[r2SCAN meta-GGA] Al6 Pd5 Pt1 [No. 71]: spectral position of the reflectivity minimum = 510 nm, reflectance at the local minimum of the reflection spectrum = 24 %
[r2SCAN meta-GGA] Rh4GaSi3 [R3]: spectral position of the reflectivity minimum = 650 nm, reflectance at the local minimum of the reflection spectrum = 40 %
[r2SCAN meta-GGA] Ca1 Ge1 Ni1 Si1 [No. 63]: spectral position of the reflectivity minimum = 520 nm, reflectance at the local minimum of the reflection spectrum = 38 %
[r²SCAN+rVV10] zirconium tritelluride (ZrTe₃) [No. 63]: spectral position of the reflectivity minimum = 480 nm, reflectance at the local minimum of the reflection spectrum = 34 %
[r2SCAN meta-GGA] Cu6 Ga5 Hf3 [No. 71]: spectral position of the reflectivity minimum = 400 nm, reflectance at the local minimum of the reflection spectrum = 41 %
[r2SCAN meta-GGA] Ba1 In2 Mg1 Zn1 [No. 119]: spectral position of the reflectivity minimum = 390 nm, reflectance at the local minimum of the reflection spectrum = 52 %
[r2SCAN meta-GGA] Pd1 Si3 Y2 [No. 69]: spectral position of the reflectivity minimum = 470 nm, reflectance at the local minimum of the reflection spectrum = 43 %
[r2SCAN meta-GGA] La1 Rh1 Si1 [No. 198]: spectral position of the reflectivity minimum = 420 nm, reflectance at the local minimum of the reflection spectrum = 43 %
[r2SCAN meta-GGA] Al4 Au1 Pd1 [No. 123]: spectral position of the reflectivity minimum = 460 nm, reflectance at the local minimum of the reflection spectrum = 16 %
[r2SCAN meta-GGA] Au1 La1 Rh1 Sn2 [No. 129]: spectral position of the reflectivity minimum = 400 nm, reflectance at the local minimum of the reflection spectrum = 36 %
[r2SCAN meta-GGA] Mg2Pd5InSi2 [P4/mbm]: spectral position of the reflectivity minimum = 610 nm, reflectance at the local minimum of the reflection spectrum = 51 %
[r2SCAN meta-GGA] Ca5 Cu2 Sn5 [No. 71]: spectral position of the reflectivity minimum = 730 nm, reflectance at the local minimum of the reflection spectrum = 40 %
[r2SCAN meta-GGA] Cu3 La3 Pt1 [No. 44]: spectral position of the reflectivity minimum = 490 nm, reflectance at the local minimum of the reflection spectrum = 43 %
[r²SCAN+rVV10] As1 K1 Na1 Se3 [No. 63]: spectral position of the reflectivity minimum = 600 nm, reflectance at the local minimum of the reflection spectrum = 16 %
[r2SCAN meta-GGA] Fe7Zn [I4/mmm]: spectral position of the reflectivity minimum = 470 nm, reflectance at the local minimum of the reflection spectrum = 49 %
[r2SCAN meta-GGA] Hf1 Ta1 Ti2 [No. 123]: spectral position of the reflectivity minimum = 540 nm, reflectance at the local minimum of the reflection spectrum = 40 %
[r2SCAN meta-GGA] vanadium aluminium carbide MAX phase: spectral position of the reflectivity minimum = 640 nm, reflectance at the local minimum of the reflection spectrum = 41 %
[r2SCAN meta-GGA] Sc8NSe3S3 [R-3m]: spectral position of the reflectivity minimum = 430 nm, reflectance at the local minimum of the reflection spectrum = 24 %
[r2SCAN meta-GGA] Sc5Ru4In [P4/mmm]: spectral position of the reflectivity minimum = 470 nm, reflectance at the local minimum of the reflection spectrum = 41 %
[r2SCAN meta-GGA] Ag6 La5 Sr1 [No. 65]: spectral position of the reflectivity minimum = 620 nm, reflectance at the local minimum of the reflection spectrum = 47 %
[r2SCAN meta-GGA] Cu1 Ir2 Zr3 [No. 65]: spectral position of the reflectivity minimum = 430 nm, reflectance at the local minimum of the reflection spectrum = 33 %
[r2SCAN meta-GGA] Hf5 Nb1 Ru4 [No. 123]: spectral position of the reflectivity minimum = 430 nm, reflectance at the local minimum of the reflection spectrum = 45 %
[r2SCAN meta-GGA] Pt1 Sr1 [No. 63]: spectral position of the reflectivity minimum = 520 nm, reflectance at the local minimum of the reflection spectrum = 40 %
[r2SCAN meta-GGA] CaMg2Zn9 [R-3m]: spectral position of the reflectivity minimum = 700 nm, reflectance at the local minimum of the reflection spectrum = 66 %